Y₄CoPd in C2/c, #15 by GGA-PBEsol → unit cell volume (Z = 4) 577.7 Å³